DFT results

Co6Pd (C2/m); MACE-MPA-0 (machine-learned potential); conventional cell volume (14 atoms) 163.4 Å³
Al$_{3}$Si$_{11}$C$_{10}$N$_{4}$ (P$\bar{4}$m2, no. 115); GGA-PBEsol; conventional cell volume (Z = 1) 287.6 Å³; volume per atom 10.27 Å³
Ba2CuBr6 (I4/mmm); r²SCAN; conventional cell volume 539.9 Å³; number of atoms in the cell 18; volume per atom 30.00 Å³
Hf$_{2}$HgCaO$_{6}$ (Pmn2$_{1}$, no. 31); r2SCANh; conventional cell volume (Z = 2) 255.6 Å³
HfAgTlTe$_{3}$ (P2$_{1}$/m, no. 11); GGA-PBEsol; conventional cell volume 343.3 Å³; number of formula units Z 2
Ta$_{4}$C$_{2}$N (P6$_{3}$/mmc, no. 194); r²SCAN; conventional cell volume (Z = 2) 170.2 Å³; volume per atom 12.16 Å³
Zn$_{4}$Au$_{3}$Cu$_{4}$ (Immm, no. 71); r²SCAN; conventional cell volume 307.3 Å³; number of atoms in the cell 22
HfZrSiO$_{6}$ (P2, no. 3); MACE-MPA-0 (machine-learned potential); conventional cell volume (Z = 1) 190.7 Å³